DFT results

Within PET-MAD-S 1.6 (machine-learned potential), PdRu4Si5 (P4/mmm) is found to have a lowest optical phonon at the zone centre (negative if imaginary) of 56.00 cm⁻¹.
Within r2SCAN, TiNbAl (P63/mmc) is found to have a lowest optical phonon at the zone centre (negative if imaginary) of 119.3 cm⁻¹.
HgZr5 (P4/mmm) was studied in r2SCAN, where its lowest optical phonon at the zone centre (negative if imaginary) equals 55.48 cm⁻¹.
Ga2Al2P3Sb (C2) (at 3 GPa) was studied in PBEsol, where its lowest optical phonon at the zone centre (negative if imaginary) equals 81.65 cm⁻¹.
ordered Hg0.5Zn0.5S0.25Se0.75 (R3m) was studied in Stillinger-Weber (force field), where its lowest optical phonon at the zone centre (negative if imaginary) equals 36.69 cm⁻¹.
Within PET-OMat-S (machine-learned potential), TlGeSbI6 (P312) is found to have a lowest optical phonon at the zone centre (negative if imaginary) of 17.39 cm⁻¹.
WZrS2Te2 (P3m1) (pressurized to 6 GPa) was studied in r²SCAN+rVV10, where its lowest optical phonon at the zone centre (negative if imaginary) equals 34.18 cm⁻¹.
Within PET-OMat-S (machine-learned potential), B2NAs (R3m) is found to have a lowest optical phonon at the zone centre (negative if imaginary) of 120.2 cm⁻¹.